Computed values

r2SCAN+rVV10 predicts that ZrS₃ (001) on a HfS₃ (001) substrate has a work of separation of 0.346 J/m², a shortest distance across of 3.61 Å and an interface dipole of 0.00788 eV.
r2SCAN+rVV10 gives Li₂S (110) on a GaP (110) substrate a work of separation of 1.31 J/m², a shortest distance across of 2.43 Å and an interface dipole of -1.47 eV.
r2SCAN+rVV10 predicts that K₂SnCl₆ (110) on a Rb₂S₅ (001) substrate has a work of separation of 0.162 J/m², a shortest distance across of 3.18 Å and an interface dipole of 0.0746 eV.
r2SCAN+rVV10 gives WS₂ (0001) on an Ag₂SO₄ (111) substrate a work of separation of 0.49 J/m², a shortest distance across of 2.57 Å and an interface dipole of -0.57 eV.
r2SCAN+rVV10 predicts that WSi₂ (001) on a Ca₄Al₆O₁₃ (100) substrate (remark: this method failed a lab check: work of separation) has a work of separation of 1.04 J/m².
r2SCAN+rVV10 predicts that As₂Te₃ (001) on a Bi₂Te₃ (0001) substrate has a work of separation of 0.293 J/m² and a shortest distance across of 3.36 Å.
r2SCAN+rVV10 gives CaS (100) on a NaN₃ (011̄2) substrate a work of separation of 0.399 J/m², a shortest distance across of 2.54 Å and an interface dipole of 0.576 eV.
r2SCAN+rVV10 gives NdPt₂ (100) on a CuTe (001) substrate a work of separation of 1.82 J/m², a shortest distance across of 2.54 Å and a contact potential of -1.98 eV.